Compound, Space group, Theory, Remark, Result
LaCuZnAl2, "I-4m2, No. 119", PET-MAD-S 1.6 (machine-learned potential), -, conventional cell volume (10 atoms) 191.5 Å³
low cristobalite (SiO2), -, MACE-MPA-0+D3(BJ) (machine-learned potential), -, unit cell volume 168.1 Å³; number of formula units Z 4
Sc2TiAl, "Cmcm, No. 63", r²SCAN, -, conventional cell volume (Z = 12) 961.9 Å³
SrCu2Si, Cmcm, r²SCAN, -, volume of the unit cell (16 atoms) 304.5 Å³; volume per atom 19.03 Å³
CaLaO2, "I4_1/amd, No. 141", r²SCAN, -, unit cell volume (Z = 4) 250.4 Å³
VCu4, C2/m, r²SCAN, not the ground state, volume of the conventional unit cell (10 atoms) 120.9 Å³
magnesite (MgCO3), -, GGA-PBEsol, -, volume of the conventional unit cell (hexagonal axes) 278.5 Å³; number of atoms in the cell 30
Hf6SnBi2, "P-62m, No. 189", HSE06, -, unit-cell volume 205.3 Å³; number of formula units Z 1